Simulation summary

r²SCAN predicts that Zr3Fe4Si4 [Immm] has a resistivity times mean free path along worst axis of 52.5 ×10⁻¹⁶ Ω m².
r²SCAN gives Ti10BBi6 [P-31m] a resistivity times mean free path along worst axis of 38.7 ×10⁻¹⁶ Ω m² and a spin polarisation of current of -22 %.
r²SCAN predicts that Gd4Ni2Zn3 [P2/m] has a resistivity times mean free path along worst axis of 30.9 ×10⁻¹⁶ Ω m².
r²SCAN predicts that Mn5Pd4Pt [Pmmm] has a resistivity times mean free path along worst axis of 52.6 ×10⁻¹⁶ Ω m².
r²SCAN+rVV10 gives Ba6AuN [P-31m] a resistivity times mean free path along worst axis of 50.6 ×10⁻¹⁶ Ω m² and a spin polarisation of current of -20 %.
r²SCAN+rVV10 gives Ba3Pt [Cmcm] a resistivity times mean free path along worst axis of 52.7 ×10⁻¹⁶ Ω m².
r²SCAN gives La6Mg2FeCo [R3m] a resistivity times mean free path along worst axis of 18.6 ×10⁻¹⁶ Ω m².
r²SCAN gives TmPd2Si [Pnma] a resistivity times mean free path along worst axis of 46.4 ×10⁻¹⁶ Ω m².
r²SCAN predicts that MgNiAl [Imma] has a resistivity times mean free path along worst axis of 24.0 ×10⁻¹⁶ Ω m².
r²SCAN gives Ti4Ru3Rh [Pmmm] a resistivity times mean free path along worst axis of 23.6 ×10⁻¹⁶ Ω m².
r²SCAN predicts that Sr3Ag9Al2 [Immm] has a resistivity times mean free path along worst axis of 26.7 ×10⁻¹⁶ Ω m².
r²SCAN gives Sc4As2SeS [P2/m] a resistivity times mean free path along worst axis of 15.7 ×10⁻¹⁶ Ω m².
r²SCAN gives Ti3MnIr4 [P4/mmm] a resistivity times mean free path along worst axis of 21.4 ×10⁻¹⁶ Ω m² and a spin polarisation of current of 22 %.
r²SCAN gives YNi3ZnB [P6/mmm] a resistivity times mean free path along worst axis of 19.5 ×10⁻¹⁶ Ω m².
r²SCAN predicts that Pd4PtBi2 [C2/m] has a resistivity times mean free path along worst axis of 22.5 ×10⁻¹⁶ Ω m².
r²SCAN predicts that CoIrSi [Pnma] has a resistivity times mean free path along worst axis of 18.2 ×10⁻¹⁶ Ω m² and a spin polarisation of current of 28 %.